Simulation summary

Compound; Symmetry; Functional; Result
Na6Mn2GaO3F7; P3m1; r²SCAN+U; energy of formation -2.7 eV per atom
Cr2 Cu1 Mn1 O6; R3, rhombohedral; r²SCAN+U; "magnetisation 0.96 T; spin polarisation at Fermi level 100 %"
Ni8 Sc1; I4/mmm, tetragonal; r2SCAN; "interband ε2 (3 eV) 14; interband ε2 (5 eV) 8.7"
Ba1 Bi2 Ga2 O7; C2, monoclinic; r2SCAN; "strongest Raman line 558 cm-1; strongest Raman line percent of area 23; strongest Raman line efficiency 200 ×10⁻⁹ per cm per sr; total Raman efficiency 880 ×10⁻⁹ per cm per sr; mean electronic permittivity 3.70"